{"formula": "PON", "sg": "#29", "xc": "r2SCAN+rVV10", "net magnetic moment [μB/atom]": 0.0}
{"formula": "Nb2Co7Pt11", "sg": "P4/mmm", "xc": "DFT-r2SCAN", "net magnetic moment [μB/atom]": 0.0}
{"formula": "TaNbB2O8", "sg": "I-4m2", "xc": "DFT-r2SCAN", "volume [Å³/atom]": 9}
{"formula": "Mn3O2F6", "sg": "#12", "xc": "r2SCAN+U", "largest atomic moment [μB]": 3.32, "magnetisation [T]": 0.00, "lead of parallel spins over the best other order [meV per magnetic atom]": -9}
{"formula": "zinc-blende LiI", "expt.": "LiI (Fm-3m): bulk modulus 16.8 GPa (isothermal, static compression)", "xc": "DFT (LDA)", "bulk modulus [GPa]": 19}
{"formula": "Zn3Te2I2", "sg": "#31", "xc": "r2SCAN+D4", "volume [Å³/atom]": 32}
{"formula": "CuSi2P3", "sg": "Cc", "xc": "DFT-HSE06", "computed band gap [eV]": 1.0}
{"formula": "2H-WSe2", "sg": "P63/mmc", "case": "-0.5% biaxial strain in the (0001) plane", "expt.": "unstrained WSe2 (P63/mmc): static permittivity 9 (along c)", "xc": "PBE+D3(BJ)", "static dielectric constant": 13}